Formula; Case; Method; Average nearest-neighbor distance [angstrom]; z_max − z_min of the atomic positions [angstrom]; Shortest interatomic distance between a substituted site and the remainder of the film [angstrom]
Sc-Zr-Zn compound Sc2ZrZn; (110)-oriented film, approximately 9 Å thick, indexed in the ordered unit cell, with Al on the outermost Sc sites; PBEsol; 2.823; 6.888; 2.740